DFT results

According to DFT-r2SCAN, Pd4Pt2Sn in C2/m has a volume of 15.6 Å³/atom.